DFT results

Formula  Symmetry  Functional  Bulk elastic modulus [GPa]
Mn$_3$Sb  I4/mmm, #139  r2SCAN meta-GGA  80
Hf$_2$FePdSb$_2$  I$\bar{4}$2d, #122  r2SCAN meta-GGA  145
Zn3Cr3O8  R-3m  r²SCAN+U  192
Y$_3$MgRu$_2$  P4/mmm, #123  r2SCAN meta-GGA  68
NbIr$_3$In$_2$  P4/mmm, #123  r2SCAN meta-GGA  211
Sr3Ca4Ag4  Immm  r2SCAN meta-GGA  27
Sc2Se3  R-3c  r2SCAN meta-GGA  72
RhCu$_2$Al$_3$  P$\bar{3}$m1, #164  PET-OMat-S (machine-learned potential)  141
Ba$_2$LaB$_{18}$  P4/mmm, #123  r2SCAN meta-GGA  161
Bi$_2$Pd(SeO$_3$)$_4$  P2$_1$/c, #14  r2SCAN meta-GGA  42
Ni8Ga  I4/mmm  DFT (PBEsol)  220
ordered W$_{0.2}$Mo$_{0.8}$S$_{0.8}$Se$_{1.2}$  Cm, #8  rVV10  51